Nb₂SSe₂Te [P3m1, No. 156] / PBE+D3(BJ) / unit cell volume: 129.2 Å³ / number of formula units Z: 1 / volume per atom: 21.54 Å³